First-principles data

Compound, Symmetry, Functional, Result
Hf3TiO8, "Pmmm, orthorhombic", r²SCAN, volume of the conventional unit cell 123.6 Å³; number of formula units Z 1
V20Si4C7P, "Cmm2, orthorhombic", r²SCAN, cell volume V 694.4 Å³; number of atoms in the cell 64; volume per atom 10.85 Å³
Pt7Cu, "Fm-3m, cubic", EAM (force field), unit cell volume 463.3 Å³; number of formula units Z 4
SrInCrO4, "Pnma, orthorhombic", PBE+U, conventional cell volume 455.6 Å³; number of formula units Z 4
AgGaS2, P3m1, r2SCAN+D3(BJ), conventional cell volume 179.7 Å³; number of atoms in the cell 8
AuCuGa2O4, "P-6m2, hexagonal", PBEsol, cell volume (8 atoms) 91.71 Å³
CuZn2AlSe4, I-42m, HSE06, conventional cell volume (16 atoms) 360.8 Å³; volume per atom 22.55 Å³
Rh2CdMg3, "Cmmm, orthorhombic", LDA, cell volume V 187.7 Å³; number of formula units Z 2
CuCdGaTe3, "Cm, monoclinic", PBEsol, cell volume (Z = 2) 348.8 Å³
Y2CTe, P63/mmc, r²SCAN, unit-cell volume 179.6 Å³; number of formula units Z 2
IrCoGeSi, "P2_1, monoclinic", PBE, unit cell volume 104.5 Å³; number of atoms in the cell 8
MgNi6ZnN2, "Fm-3m, cubic", r²SCAN, cell volume 422.0 Å³; number of formula units Z 4
Ti2NbCo6Ga3, "Immm, orthorhombic", r²SCAN, unit cell volume 298.8 Å³; number of formula units Z 2; volume per atom 12.45 Å³
SiSn, "P3m1, trigonal", PET-OMat-S (machine-learned potential), unit cell volume 334.6 Å³; number of formula units Z 6; volume per atom 27.89 Å³
MgSe (magnesium selenide), "P4_2/mnm, tetragonal", r²SCAN, conventional cell volume (8 atoms) 219.2 Å³
La2Ba2S3OCl2, "Pm, monoclinic", PBEsol, unit cell volume 320.2 Å³; number of formula units Z 1; volume per atom 32.02 Å³
rock-salt AgCl, Fm-3m, PBEsol, unit cell volume 162.3 Å³; number of formula units Z 4
SrNi4Cu8, I4/mmm, r²SCAN, unit cell volume 335.1 Å³; number of formula units Z 2
Zr8FeCo3, C222, PBE, volume of the conventional unit cell 445.2 Å³; number of formula units Z 2
LaSb3O8, Cm, PBEsol, cell volume (24 atoms) 318.1 Å³
YHfTaO6, "Cc, monoclinic", r²SCAN, cell volume (Z = 4) 444.2 Å³
Hf5ZrO2, C2, PBEsol, unit cell volume (16 atoms) 268.6 Å³
Cu4SnAs4, "P-43m, cubic", r2SCAN+D3(BJ), conventional cell volume (9 atoms) 180.9 Å³
Ga4PSb3, P-43m, PBEsol, conventional cell volume 209.8 Å³; number of formula units Z 1